Pb3TiO5 (P2_1), Sn_Ti center by the study of a defect (r2SCAN, along one configuration coordinate) => full width at half height of the defect luminescence band at 300 K 0.56 eV, total Huang-Rhys (HR) factor of the defect centre 23.1
Cu2GeO3 (Cc), Al_Ge center by the study of a defect (r2SCAN, along one configuration coordinate) => full width at half height of the defect luminescence band at 300 K 0.28 eV, total Huang-Rhys (HR) factor of the defect centre 4.6